{"formula": "trigonal Cs3Li2PuBr9", "sg": "No. 164", "xc": "r2SCAN+U", "Bader volume averaged over Cs sites [Å³]": 40.6, "Bader volume averaged over Li sites [Å³]": 4.1, "Bader volume averaged over Pu sites [Å³]": 19.0, "Bader volume averaged over Br sites [Å³]": 41.6}
{"formula": "trigonal K3LiMg2Cl8", "sg": "No. 164", "xc": "r2SCAN+rVV10", "Bader volume averaged over K sites [Å³]": 22.8, "Bader volume averaged over Li sites [Å³]": 3.6, "Bader volume averaged over Mg sites [Å³]": 5.8, "Bader volume averaged over Cl sites [Å³]": 36.3}